First-principles data

formula & space group & functional & result \\
\hline
ThAl3 & P63/mmc, no. 194 & r2SCAN meta-GGA & volume of the unit cell (Z = 2) 169.8 Å³ \\
KLi2P & Pmmn, no. 59 & DFT (PBE) & volume of the unit cell (8 atoms) 175.8 Å³ \\
CO2 (carbon dioxide) & Pbcn, no. 60 & DFT-LDA & volume of the unit cell (Z = 4) 151.3 Å³ \\
BaSrTe2O6 & Pm & SevenNet-0+D3(BJ) (machine-learned potential) & volume of the unit cell 176.1 Å³; number of atoms in the cell 10 \\
MgNiPdO4 & Imma, no. 74 & r²SCAN+U & volume of the unit cell 304.9 Å³; number of atoms in the cell 28 \\
Cu2AlGaS4 & I-4 & PBEsol+U & volume of the unit cell (16 atoms) 291.2 Å³ \\
CuMg2InSe4 & Cm, no. 8 & r²SCAN+rVV10 & volume of the unit cell (16 atoms) 401.6 Å³ \\
Y5CuAl4 & P4/mmm, no. 123 & r2SCAN meta-GGA & volume of the unit cell 229.5 Å³; number of formula units Z 1 \\